Computed values

- monoclinic Sc2GaN3 (#11): r²SCAN elastic Debye temperature 732.4 K
- rhombohedral Mg5Hg2Se3Te4 (#160): GGA-PBEsol volume 31 Å³/atom
- monoclinic MgPt2Sn2 (#12): r²SCAN absorption of a small sphere in water (400 to 700 nm) 16 μm²/μm³, absorption of a small sphere in water (700 to 1350 nm) 5.5 μm²/μm³
- tetragonal FeCoSi2 (#123): HSE net magnetic moment 0.3 μB/atom
- hexagonal Ti5MoGa3 (#193): r²SCAN electrons per atom (filled shells, Ti 3d) 2.9, band centre from the Fermi level (filled shells, Ti 3d) -1.51 eV, electrons per atom (filled shells, Mo 4d) 5.3, band centre from the Fermi level (filled shells, Mo 4d) -2.24 eV, electrons per atom (filled shells, Ga 4s) 1.2, band centre from the Fermi level (filled shells, Ga 4s) -7.00 eV
- Mg6Al7 (R-3m): r²SCAN root mean square Fermi speed 0.94 ×10⁶ m/s, coupling weighted logarithmic mean phonon energy 21 meV, coupling weighted root mean square phonon energy 26 meV, lambda times mean square phonon energy 260 meV², phonon energy below which half of lambda lies 24 meV, highest phonon energy 51 meV
- monoclinic ErCl3 (#12), conduction-band electrons: r2SCAN with spin–orbit coupling Seebeck coefficient at 600 K (doping 1e+18 per cm³) -720 μV/K, Seebeck coefficient at 600 K (doping 1e+19 per cm³) -522 μV/K, Seebeck coefficient at 600 K (doping 1e+20 per cm³) -327 μV/K, Seebeck coefficient at 600 K (doping 1e+21 per cm³) -145 μV/K
- rhombohedral Al2O3 (01-12)/orthorhombic AlGaN2 (010) [wurtzite (10-10)] interface: r2SCAN+rVV10 work of separation 1.26 J/m², shortest distance across 1.94 Å, interface dipole -0.154 eV